Computed values

| Compound | Symmetry | Case | lab value | Functional | Remark | Result |
|---|---|---|---|---|---|---|
| PbIn2UBr8 | P-1 | - | - | r²SCAN+U | - | spontaneous magnetization 0.050 T |
| hexagonal CaZnGe | No. 194 | p-type transport | - | r²SCAN+SOC | The undoped crystal's own electrons and holes change the coefficient by 10 μV/K or more up to 10²⁰ per cm³ at 300 K, up to 10²⁰ at 600 K and up to 10²⁰ at 900 K, and the second set's often at heavier doping and lower temperature too. Those values, of which some even have their sign reversed, hang on the overlap, and on giving electrons and holes the same relaxation time. r2SCAN can close a real gap. HSE06 gives these bands no gap | 600 K Seebeck coefficient when doped to 1e+18 carriers per cubic centimeter -28 μV K⁻¹; 600 K Seebeck coefficient when doped to 1e+19 carriers per cubic centimeter -26 μV K⁻¹; 600 K Seebeck coefficient when doped to 1e+21 carriers per cubic centimeter 26 μV K⁻¹ |
| orthorhombic CoGeF4 | No. 31 | - | - | DFT (PBEsol) | - | net spin moment 0.50 μB per atom |
| hexagonal Fe6In2SnSb | No. 187 | - | - | r2SCAN meta-GGA | - | V/N 17.1 Å^3/atom |
| monoclinic Sr2MgCu6Zn | No. 12 | - | - | r2SCAN meta-GGA | - | real part of the dielectric function at 633 nm -13; absorptive part ε2 of the complex permittivity for 633 nm light 12 |
| orthorhombic ScPt2Si | No. 63 | p-type transport | - | r²SCAN+SOC | The undoped crystal's own electrons and holes change the coefficient by 10 μV/K or more up to 10²¹ per cm³ at 300 K, up to 10²¹ at 600 K and up to 10²¹ at 900 K, and the second set's often at heavier doping and lower temperature too. Those values hang on the overlap, and on giving electrons and holes the same relaxation time | 900 K Seebeck coefficient when doped to 1e+18 carriers per cubic centimeter 7 μV K⁻¹; 900 K Seebeck coefficient when doped to 1e+19 carriers per cubic centimeter 7 μV K⁻¹; 900 K Seebeck coefficient when doped to 1e+20 carriers per cubic centimeter 7 μV K⁻¹; 900 K Seebeck coefficient when doped to 1e+21 carriers per cubic centimeter 7 μV K⁻¹ |
| orthorhombic ScPtGe | No. 62 | - | - | r2SCAN meta-GGA | - | electrical resistivity at 300 K 33.0 μΩ·cm |
| NbWIr2 | P4/mmm | 193Ir Mössbauer spectrum | - | r2SCAN meta-GGA | - | Ir isomer shift relative to Ir metal 0.93 mm/s |
| SrCa2Pd7Pt2 | R-3m | - | - | r2SCAN meta-GGA | - | resistivity–mean free path product along the worst axis 20.8 ×10⁻¹⁶ Ω m² |
| monoclinic CsBiSiS4 | No. 14 | - | - | HSE06 hybrid DFT | - | computed Eg 3.15 eV |
| monoclinic ZnCoF4 | No. 14 | - | - | r²SCAN+U | - | DOS effective mass md* of the conduction band 0.49 mₑ; effective conduction band density of states (300 K) 8.5e+18 cm^-3; energy separation to the next conduction band of the same spin 0.22 eV; hole effective mass 18 mₑ; density of states effective mass of holes 19 mₑ; effective valence band density of states (300 K) 2.1e+21 cm^-3 |
| Si | - | complex formed by a carbon substitutional and a tellurium substitutional (C_Si–Te_Si) | - | HSE06 hybrid DFT | - | transition level ε(+1/0) measured from the VBM 0.52 eV; donor ionization energy (+1/0) 0.62 eV |
| orthorhombic Fe2O3(011) surface | No. 58 | - | Fe2O3 (R-3c): mean surface energy 1.357 J/m² | r2SCAN meta-GGA | - | specific surface energy 0.90 J m⁻² |
| tetragonal Sr2MnSnO6 | No. 87 | -1.2% (001) biaxial strain | - | PET-OMat-S (machine-learned potential) | without LO-TO splitting | highest-frequency Γ mode without LO–TO splitting 718 cm⁻¹ |
| orthorhombic TiTe5 | No. 63 | - | - | r²SCAN+rVV10 | metallic, and in good metals electrons carry most of the heat | K/G 2.10; vl 2.67 km/s; transverse speed of sound 1.44 km/s; average acoustic velocity 1.61 km/s; θD 151 K; minimum lattice contribution to the thermal conductivity 0.31 W m⁻¹ K⁻¹ |
| Ta3N5 | Cmcm | Ni on Ta's site, site 8f at 0 0.13 0.56 | - | HSE06 hybrid DFT | further charges may be stable | no-phonon line energy for electron trapping by the defect in charge state -2 1.18 eV; reorganization energy for electron capture by the q = -2 defect 0.82 eV; mean phonon energy ħω for electron capture at q = -2 68 meV; Huang–Rhys factor (lower bound) for electron capture in the -2 charge state 12.1; classical barrier height Eb for radiationless electron capture at defect charge -2 0.04 eV |
| Y8Ge3PS4 | R-3m | neutral Y interstitial, 32-atom cell, from the pure elements | - | optB88-vdW | doubtful: it includes the strain energy of another functional's geometry | E_f 4.02 eV |
| HfZr2C2 | Immm | - | - | r2SCAN meta-GGA | - | Hf 5d orbital occupancy per atom 2.8; Zr 4d orbital occupancy per atom 2.8; occupied Zr 4d band center relative to the Fermi level -2.63 eV; C 2p orbital occupancy per atom 3.3; occupied C 2p band center relative to the Fermi level -3.14 eV |
| monoclinic Ba2LaZrO6 | No. 12 | - | - | r2SCAN meta-GGA | - | computed VBM-to-CBM gap of the insulating spin channel 4.94 eV |
| rhombohedral GeSi6C7 | No. 160 | - | - | PET-OMAD-S (machine-learned potential) | - | VRH shear modulus G 169.2 GPa; VRH-averaged elastic modulus E 399.3 GPa; C11 455.7 GPa; C12 110.2 GPa; C13 58.57 GPa; C33 506.1 GPa |
| Mg3(BO3)2 | R-3c | - | - | r2SCAN meta-GGA | - | modulus of the boron nuclear quadrupole coupling e²Qq/h 2.76 MHz; highest NQR transition frequency for B 1.38 MHz; electric field gradient (EFG) Vzz at oxygen nuclei 4.37 ×10²¹ V/m²; η of the EFG at O 1; modulus of the oxygen nuclear quadrupole coupling e²Qq/h 2.71 MHz; highest NQR transition frequency for O 0.716 MHz |
| rhombohedral Bi2Se2S | No. 166 | S–Se antisite pair, charge: 0 | - | r²SCAN+rVV10 | - | formation energy of a pair of neighbouring anti-site defects 0.15 eV |
| orthorhombic ScNiRhAu | No. 47 | - | - | r²SCAN+SOC | - | Ni orbital moment for magnetization along the b axis 0.032 μ_B; Au orbital moment for magnetization along the b axis 0.019 μ_B; orbital moment μL of Au for spins parallel to the c axis 0.019 μ_B |
| triclinic C7H7Ag2BrO8S | No. 2 | - | - | r²SCAN+rVV10 shifted to the HSE06 gap | - | n (λ = 589 nm, E at 47° to c) 1.64; refractive index for 589 nm light polarised at an angle of 42° to the a-axis 1.94; n(589 nm) at 37° from the b axis 1.99 |